{"compound": "tetragonal ThNiP", "space_group": "I41md, No. 109", "method": "DFT-r2SCAN", "total spin moment per formula unit [μB]": 0.00}
{"compound": "cubic Na2BiSb", "space_group": "Fm-3m, No. 225", "method": "DFT-r2SCAN", "net moment per formula unit [μB]": 0.00}
{"compound": "Fe5Be2P", "space_group": "Fmmm", "method": "DFT-r2SCAN", "magnetic moment [μB per formula unit]": 11.74}
{"compound": "tetragonal Pd2CdAl", "space_group": "P4/mmm, No. 123", "method": "DFT-r2SCAN", "total magnetic moment [μB per formula unit]": 0.00}